According to r2SCAN meta-GGA, Fe₂CoNi₃B₆ (Amm2) (remark: another spin order may be lower) has a net magnetic moment of 3.72 μB per formula unit.

According to HSE06 hybrid DFT, americium dibromide (P2₁/c) (remark: another spin order may be lower) has a net magnetic moment of 7.00 μB per formula unit.

According to r2SCAN meta-GGA, GdRuSn (P-62m) has a net magnetic moment of 7.1 μB per formula unit.

According to HSE06 hybrid DFT, Ca₂MnWO₆ (P2₁/c) (remark: other calculations of this phase find no net moment) has a net magnetic moment of 5.0 μB per formula unit.